sapphire (Al2O3), O-Ga pair (O_i–Ga_Al); DFT-r2SCAN; metastable trap level E_t − E_v (1-/0) 3.56 eV; metastable trap level E_t − E_v (2-/1-) 3.11 eV; metastable trap level E_t − E_v (3-/2-) 7.28 eV
MgGeBr4 (space group P2/m); r2SCAN+rVV10; crystallographic density D_x 4.13 g/cm3; formation energy with respect to competing phases 14 meV per atom; atomisation energy per atom 3.09 eV atom⁻¹
RhPtZn4 (space group C2/m); DFT-r2SCAN; nearest-neighbour spacing d(Zn–Zn) 2.62 Å; NN Rh–Zn separation 2.64 Å; NN Pt–Zn separation 2.67 Å
Sc2FeZn6 (space group C2/m); DFT-r2SCAN; plasma energy 2.82 eV; rms band velocity at the Fermi level 3.22 ×10⁵ m/s; ρ_0 × λ 21.3 ×10⁻¹⁶ Ω m²; lowest Drude plasma frequency 2.53 eV; Drude plasma energy (maximum over directions) 3.00 eV; product of bulk resistivity and mean free path (ρ_0λ) along the optimal axis 18.6 ×10⁻¹⁶ Ω m²
HgGeSe (space group C2/m); r2SCAN + SOC (remark: The undoped crystal's own electrons and holes change the coefficient by 10 μV/K or more up to 10²⁰ per cm³ at 300 K, up to 10²⁰ at 600 K and up to 10²⁰ at 900 K, and the second set's often at heavier doping and lower temperature too. Those values, of which some even have their sign reversed, hang on the overlap, and on giving electrons and holes the same relaxation time. r2SCAN can close a real gap. HSE06 gives these bands no gap); intrinsic conductivity per relaxation time σ/τ at 300 K along the least conductive axis 22 ×10¹⁸ per Ω m s; intrinsic conductivity per relaxation time σ/τ at 600 K along the least conductive axis 24 ×10¹⁸ per Ω m s; intrinsic conductivity per relaxation time σ/τ at 900 K along the least conductive axis 27 ×10¹⁸ per Ω m s
Zr6WIr5 (space group Immm); DFT-r2SCAN; D(E_F) 0.85 per eV per atom
Ho2Si4CN6 (space group P21/c); DFT-r2SCAN; density of states effective mass for electrons 1.8 m_0; 300 K effective density of conduction-band states N_C 6.1e+19 cm^-3; ΔE to next CB 0.04 eV; effective mass of a hole (m*_h) 2.4 m_0; m*_DOS,h 4.5 m_0; valence band effective density of states N_v at 300 K 2.4e+20 cm^-3
P4/mmm TiAlN2(001) [rock salt (100)] on Pna21 CdP2(100); r2SCAN+rVV10 with HSE06 band edges (remark: this method failed a lab check: a barrier's change between two metals on one substrate); barrier height Φ_Bn 0.66 eV; barrier height Φ_Bp 1.45 eV